First-principles data

formula & symmetry & measured & functional & result \\
\hline
InS & R3m & InS (Pnnm): density = 5.18 g/cm³ & r2SCAN+rVV10 & convex hull distance ΔE$_{hull}$ 87 meV atom⁻¹; cohesive energy 3.48 eV per atom; calculated density 5.24 g/cc \\
NH$_4$Fe(HAsO$_4$)$_2$ & P$\bar{1}$, #2 & - & r2SCAN+U & convex hull distance ΔE$_{hull}$ 94 meV atom⁻¹; calculated density 3.30 g/cc \\
Na$_2$SrThO$_4$ & P2/m, #10 & - & r2SCAN & convex hull distance ΔE$_{hull}$ 48 meV atom⁻¹; cohesive energy 5.48 eV per atom; calculated density 5.63 g/cc; heat of formation with spin-orbit effects included -2.826 eV per atom \\
Cs$_4$AgBr$_2$Cl & P2/m, #10 & - & r2SCAN+rVV10 & convex hull distance ΔE$_{hull}$ 101 meV atom⁻¹; cohesive energy 2.83 eV per atom; calculated density 3.72 g/cc \\